Simulation summary

Task: estimate the GGA-PBE result for trigonal Zr2HfCN2 (space group P3m1, No. 156).
Answer: unit cell volume (12 atoms) 147.8 Å³